First-principles data

1. ZnO (0001̄) covered by CaGe: r2SCAN meta-GGA interfacial energy γ -0.88 J m⁻²
2. CoC₄O₄·6H₂O (space group P2₁/c): r2SCAN+U+rVV10 on-site magnetic moment m_Co 2.64 Bohr magnetons
3. BaMn₂O₉P₂ (space group C2), temp. 300 K: r2SCAN+U lattice contribution to the thermal conductivity along a within one grain of size 100 nm 3.5 W/m·K, lattice thermal conductivity along the b axis within a single 100 nm grain 2.1 W/m·K, intragranular κ_lat along the c axis (grain size 100 nm) 1.0 W/m·K
4. Cd₄Ni(411) surface (space group Im3̄m), non-spin-polarized: r2SCAN meta-GGA surface energy γ 0.9 J m⁻²
5. orthorhombic CaCl₂ (100) grown on anti-K2NiF4-type Ca₄Bi₂O (001): r2SCAN+rVV10 work of interfacial separation 0.477 J m⁻², minimum interfacial distance 2.64 angstrom, dipole-induced potential shift at the interface 1.47 eV
6. cotunnite-type CaH₂ (space group Pnma): r2SCAN meta-GGA average QTAIM charge of Ca 1.48 e, average QTAIM charge of H -0.74 e
7. MoO₂Sn(111̄) surface (space group C2/m), O termination above SnMo: r2SCAN+rVV10 electron work function 3.6 eV
8. GdRbSe₂ (space group R3̄m), temp. 300 K: r2SCAN+rVV10 phonon frequency at which cumulative κ_lat reaches 50% of the total 53 cm-1, phonon frequency at which cumulative κ_lat reaches 90% of the total 106 cm-1
9. InO₂₀Ru₄Sr₁₀ (space group I4/m): r2SCAN meta-GGA atomic volume 14 Å^3/atom
10. C₁₅H₁₅FN₂O₃ (space group P1̄): r2SCAN+rVV10 electron effective mass along the a axis 2.4 mₑ
11. Ba₃MgO₉Ru₂ (space group P3̄m1), temp. 600 K: r2SCAN meta-GGA frequency ω at which the normalized cumulative κL of 100 nm grains reaches 50% 77 cm-1, frequency ω at which the normalized cumulative κL of 100 nm grains reaches 90% 239 cm-1
12. rock-salt SnTe: HSE06 hybrid DFT calculated E_gap 0.2 eV; vs experiment: band gap 0.3 eV (NaCl type)
13. Zr2Ta2MoC5 (space group Imm2), (010) surface, 6.8 Å film: r2SCAN+rVV10 electron work function 3.5 eV
14. Cs2ZnFe3F12 (space group C2/m): r2SCAN+U formation energy relative to the convex hull 2 meV/atom, mass density 4.21 g/cm3
15. Cl₆MgNaNp (space group P3̄1c): r2SCAN+U depth of the other spin channel's band edge below the valence band maximum 1.93 eV, energy separation between the spin-up and spin-down conduction band minima 0.84 eV
16. scheelite-type HfO₄Si(101) surface, O termination above Si, O, O and HfO: r2SCAN meta-GGA energy of occupied surface states above the valence band maximum 0.80 eV, mean in-plane tensile surface stress -1.4 N/m
17. Al₄CdP₄Se (space group Cm): HSE06 hybrid DFT calculated minimum direct band gap 3.02 eV
18. 4H-ZnS (space group P63mc), Fe on Zn's site, site 2a at 0 0 0, in the growth that favours it most: r2SCAN with HSE06 band edges midgap formation energy 0.26 eV
19. MgCd3S2Se2 (space group R-3m): SevenNet-l3i5 (machine-learned potential) shear modulus (VRH average) 27.56 GPa, aggregate Young's modulus Y (VRH) 72.87 GPa, elastic constant C11 106.0 GPa, elastic constant C12 50.01 GPa, elastic constant C13 48.31 GPa, elastic constant C33 109.3 GPa
20. orthorhombic CaZrO3 (space group Pnma), holes: r2SCAN+SOC S (300 K, doping 1e+18 cm⁻³) 687 uV/K, S (300 K, doping 1e+19 cm⁻³) 490 uV/K, S (300 K, doping 1e+20 cm⁻³) 304 uV/K, S (300 K, doping 1e+21 cm⁻³) 164 uV/K
21. SrV3O7 (space group Pmmn), (101) surface, ending in O (out of VO) over 2 O, Sr, V (out of VO) and 2 O: r2SCAN+U calculated band gap energy at the crystal face 1.73 eV
22. B₂W (space group Pmmn): r2SCAN meta-GGA reflectance at a wavelength of 450 nm 46 %, reflectance at a wavelength of 550 nm 48 %, reflectance at a wavelength of 633 nm 49 %, reflectance at a wavelength of 650 nm 49 %
23. BaMgIn3 (space group I4mm): r2SCAN meta-GGA Im ε_inter at ħω = 3 eV 13, Im ε_inter at ħω = 5 eV 3.0
24. Sc2MgPd4Al (space group P4/mmm), (001) surface, ending in half a plane of Pd over ScAl: r2SCAN meta-GGA electron work function 4.3 eV